DFT results

compound	space group	method	conventional cell volume (hexagonal axes) [Å³]	number of atoms in the cell
Al₄BNSb₄	R3m	mBEEF	687.5	30